Computed values

At the r²SCAN level, CoNi3Rh3 [P63/m] shows a number of electrons in occupied 3d states per Co atom of 7.6, an EF-referenced center of mass of the occupied Co 3d partial DOS of -2.86 eV, a number of electrons in occupied 3d states per Ni atom of 8.7, an EF-referenced center of mass of the occupied Ni 3d partial DOS of -2.35 eV, a number of electrons in occupied 4d states per Rh atom of 8.3 and an EF-referenced center of mass of the occupied Rh 4d partial DOS of -3.06 eV. According to r²SCAN, CaLa [Pmmn] has a number of electrons in occupied 5d states per La atom of 2.6, an EF-referenced center of mass of the occupied La 5d partial DOS of -0.83 eV, a number of electrons in occupied 4f states per La atom of 0.1 and an EF-referenced center of mass of the occupied La 4f partial DOS of -0.62 eV. At the r²SCAN level, FeNiSi [Pnma] shows a number of electrons in occupied 3d states per Fe atom of 6.8, an EF-referenced center of mass of the occupied Fe 3d partial DOS of -2.72 eV, a number of electrons in occupied 3d states per Ni atom of 8.9, an EF-referenced center of mass of the occupied Ni 3d partial DOS of -2.74 eV, a number of electrons in occupied 3p states per Si atom of 3.2 and an EF-referenced center of mass of the occupied Si 3p partial DOS of -4.66 eV. According to r²SCAN, PbAc3Ga5O14 [P321] has a number of electrons in occupied 6s states per Pb atom of 0.9, an occupied Pb 6s band centre relative to the VBM of -6.59 eV, a number of electrons in occupied 6p states per Pb atom of 0.9, an occupied Pb 6p band centre relative to the VBM of -2.92 eV, a number of electrons in occupied 4s states per Ga atom of 0.5 and an occupied Ga 4s band centre relative to the VBM of -4.91 eV.